Calculated properties

compound; symmetry; functional; Fermi-level DOS projected onto Sc 3d orbitals (per eV per Sc atom); Fermi-level DOS projected onto In 5s orbitals (per eV per In atom); Fermi-level DOS projected onto In 5p orbitals (per eV per In atom); Fermi-level DOS projected onto Ga 4s orbitals (per eV per Ga atom); Fermi-level DOS projected onto Ga 4p orbitals (per eV per Ga atom)
Sc6InGa5; Immm; r2SCAN; 0.64; 0.038; 0.12; 0.044; 0.14